First-principles data

Calculations on Ta migration by the interstitial mechanism in SiC in F-43m (3C, charge +4, unpaired electrons: 1) with r²SCAN yield a 3D migration barrier of 2.41 eV.

With r²SCAN, we obtain for Cu migration by the interstitial mechanism in ZrO2 (monoclinic, charge +1) (remark: this method missed its lab check) a migration barrier in the (1 0 0) plane of 1.72 eV.